DFT results

With DFT-HSE06, we obtain for substitutional Zr on the Ti site (Zr_Ti) in glassy SrTiO3 (site-averaged) (remark: this method failed its lab check; a learned potential made the glass; the carrier often lies away from the defect) a transition level above valence band (+1/0) of 0.85 eV, a transition level below conduction band (+1/0) of 3.95 eV, a transition level above valence band (0/-1) of 4.06 eV and a transition level below conduction band (0/-1) of 0.75 eV.

Calculations on a Sr monovacancy (V_Sr) in BaSr3F8 (Pm-3m) with r²SCAN with HSE06 band edges (remark: further charges may be stable) yield a transition level above valence band (-1/-2) of 3.07 eV and a transition level below conduction band (-1/-2) of 5.56 eV.

Calculations on substitutional O on the P site (O_P) in monoclinic germanium phosphide (4i site at (0.34, 0, 0.32)) with r²SCAN+rVV10 with HSE06 band edges (remark: further charges may be stable) yield a transition level above valence band (+1/-1) of 0.28 eV and a transition level below conduction band (+1/-1) of 0.83 eV.

With DFT-HSE06, we obtain for Y on Ca's site next to Y on Ca's site in CaF2 (Fm-3m) (remark: the host may rearrange around Y_Ca–Y_Ca(-1); the host may rearrange around Y_Ca–Y_Ca(-2)) a transition level above valence band (-1/-2) of 9.41 eV and a transition level below conduction band (-1/-2) of 0.05 eV.

With DFT-HSE06, we obtain for substitutional Sb on the Te site (Sb_Te) in SnTe (tin telluride) (Pnma) a transition level above valence band (0/-1) of 0.00 eV and a transition level below conduction band (0/-1) of 0.47 eV.

With DFT-HSE06, we obtain for substitutional Mg on the La site (Mg_La) in LaGaOS2 (Pbcm) a transition level above valence band (+1/-1) of 0.89 eV and a transition level below conduction band (+1/-1) of 2.15 eV.

Calculations on substitutional Mg on the Al site (Mg_Al) in alarsite (aluminum arsenate) with r²SCAN with HSE06 band edges (remark: further charges may be stable) yield a transition level above valence band (0/-1) of 2.31 eV and a transition level below conduction band (0/-1) of 3.97 eV.

Calculations on an O monovacancy (V_O) in MgCd3O4 (P-43m) with DD-RSH-CAM (remark: further charges may be stable) yield a transition level above valence band (+2/0) of 2.13 eV and a transition level below conduction band (+2/0) of 0.64 eV.

With DFT-HSE06, we obtain for interstitial H in Cu2CdSiSe4 (Pmn21) a transition level above valence band (+1/-1) of 0.84 eV and a transition level below conduction band (+1/-1) of 0.73 eV.

With DFT-HSE06, we obtain for substitutional Mg on the La site (Mg_La) in rhombohedral lanthanum oxyfluoride (remark: further charges may be stable) a transition level above valence band (0/-1) of 0.76 eV and a transition level below conduction band (0/-1) of 5.09 eV.

Calculations on Sn on Sb's site in kermesite (Sb2OS2) (P-1) (site 2i at 0.33 0.85 0.59) with DFT-HSE06 (remark: further charges may be stable) yield a transition level above valence band (+1/-1) of 0.74 eV and a transition level below conduction band (+1/-1) of 1.22 eV.

Calculations on substitutional Nb on the Ti site (Nb_Ti) in sphene (calcium titanium silicate) (C2/c) with DFT-HSE06 (remark: further charges may be stable) yield a transition level above valence band (+1/0) of 4.03 eV and a transition level below conduction band (+1/0) of 0.66 eV.

With DFT-HSE06, we obtain for substitutional W on the Ta site (W_Ta) in double perovskite Ba2ScTaO6 a transition level above valence band (+1/0) of 3.58 eV, a transition level below conduction band (+1/0) of 1.08 eV, a transition level above valence band (0/-1) of 4.01 eV, a transition level below conduction band (0/-1) of 0.65 eV, a transition level above valence band (-1/-2) of 4.39 eV and a transition level below conduction band (-1/-2) of 0.26 eV.

With r²SCAN with HSE06 band edges, we obtain for a S monovacancy (V_S) in ZnSc2S4 (Fd-3m) (remark: further charges may be stable) a transition level above valence band (+2/+1) of 1.50 eV, a transition level below conduction band (+2/+1) of 0.07 eV, a transition level above valence band (+1/0) of 1.55 eV and a transition level below conduction band (+1/0) of 0.02 eV.

Calculations on Li on Sr's site in Sr2DyNbO6 (P21/c) with r²SCAN with HSE06 band edges (remark: 4f levels left out) yield a transition level above valence band (0/-1) of 1.03 eV and a transition level below conduction band (0/-1) of 3.84 eV.

With DFT-HSE06, we obtain for antisite Mg on the Si sublattice (Mg_Si) in Ag2MgSiS4 (I-4) a transition level above valence band (+1/0) of 0.11 eV, a transition level below conduction band (+1/0) of 2.82 eV, a transition level above valence band (0/-1) of 0.61 eV, a transition level below conduction band (0/-1) of 2.32 eV, a transition level above valence band (-1/-2) of 1.06 eV and a transition level below conduction band (-1/-2) of 1.87 eV.